Computed values

Task: estimate the a learned potential, quasi-harmonic to first order, on a structure that the potential relaxed and DFT didn't result for NaTmHg4Tl2 [Amm2].
Answer: mean linear thermal expansion at 300 K by a learned potential 30.2 10⁻⁶/K, mean Grüneisen parameter at 300 K by a learned potential 2.58, thermal pressure coefficient at 300 K by a learned potential 4.55 MPa/K, thermal expansion along a at 300 K by a learned potential 48.8 10⁻⁶/K, thermal expansion along b at 300 K by a learned potential 12.2 10⁻⁶/K and thermal expansion along c at 300 K by a learned potential 29.7 10⁻⁶/K

Task: estimate the rSCAN result for B3 AlSb (+1.5% uniaxial strain along [110]).
Answer: energy relative to the unstrained cell 1.711 meV/atom and uniaxial stress, positive in tension 1.236 GPa

Task: estimate the MACE-MPA-0 (machine-learned potential) result for Mo2CoNi2 [I4mm, no. 107].
Answer: lowest optical phonon at the zone centre (negative if imaginary) 72.40 cm⁻¹

Q: What does r²SCAN give for epsilon-HfH2 [I4/mmm] (+0.8% biaxial strain in the (001) plane)?
A: The density of states within about 0.2 eV of the Fermi level is 0.155 states/eV per atom, the mean Fermi velocity is 5.385 10⁵ m/s, the Drude plasma energy (mean over directions) is 4.108 eV, the Drude plasma energy (in the basal plane) is 4.109 eV, the Drude plasma energy (along c) is 4.105 eV and the resistivity times mean free path, ρλ (mean over directions) is 19.25 10⁻¹⁶ Ω m².